When In on Ga's site in InGa2N3 (Cmc21) (in equilibrium with the phases into which the crystal would decompose) is calculated with r2SCAN with HSE06 band edges, the defect formation energy ΔHD,q (q = 0, EF = EV) is 0.39 eV.